Calculated properties

1. Ti₄O in Pmmm: r²SCAN interband ε2 (3 eV) 17, interband ε2 (5 eV) 7.3
2. In5Ga4Bi2 in C2/m: r²SCAN reflectance (450 nm) 75 %, reflectance (550 nm) 74 %, reflectance (633 nm) 73 %, reflectance (650 nm) 74 %
3. CaNiCuZn in R3m: r²SCAN unscreened plasma energy of free electrons 5.61 eV, least unscreened plasma energy over polarisations 3.48 eV, lowest plasmon 6.41 eV, plasmonic quality −ε1/ε2 at 633 nm 0.68, sunlight absorbed by an opaque piece 34 %, daylight through a 10 nm film 39 %
4. C₁₂H₁₆Cl₄N₂O₆Pt in P1̄, under an applied pressure of 2 GPa: PET-MAD-S 1.6+D3(BJ) (machine-learned potential) (remark: without LO-TO splitting) highest zone-center phonon 3678 cm⁻¹
5. In2Ga3P3Sb2 in R3m: r²SCAN volume 25.8 Å³ per atom
6. antifluorite lithium telluride: B3LYP theoretical band gap 3.85 eV
7. La5CoAl2 in Pbam: r²SCAN bulk modulus 40 GPa
8. Ba₃CaIr₂Ag₂N₂ in Fmmm: LAK density of states within about 0.4 eV of the Fermi level 0.372 states/eV per atom
9. La₈Co₂Ag₃ in C2/m: r²SCAN electrons per atom (filled shells, Ag 4d) 9.7, band centre from the Fermi level (filled shells, Ag 4d) -5.20 eV
10. orthopyroxene-type cobalt metasilicate: r2SCAN+U Neel temperature 26 K, mean field temperature 44 K, Curie Weiss temperature 29 K, magnon bandwidth 13 meV, fastest magnon speed 1.1 km/s, slowest magnon speed 0.69 km/s; vs experiment: CoSiO3 (phase not stated): Néel temperature -223 °C
11. ordered Sc₀.₁₂₅Al₀.₈₇₅N in Cm, 600 K: r²SCAN median free path (heat carriers) 80 nm, median speed (heat carriers) 5.4 km/s, median lifetime (heat carriers) 14 ps
12. Zr₃Al₄C₆ in R3̄m, 600 K: r²SCAN median speed (heat carriers along the best direction) 2.9 km/s, median lifetime (heat carriers along the best direction) 3.7 ps